First-principles data

compound & space group & system & functional & result \\
\hline
hcp elemental cadmium & - & at 2 GPa & GGA-PBEsol & lowest optical phonon at the zone centre (negative if imaginary) 45.56 cm⁻¹ \\
Sr$_2$Sc$_2$B$_2$O$_5$(BO$_3$)$_2$ & P$\bar{1}$ & - & r2SCAN meta-GGA & density 3.65 g/cm³; energy above competing phases 0 meV/atom; cohesive energy 6.73 eV/atom \\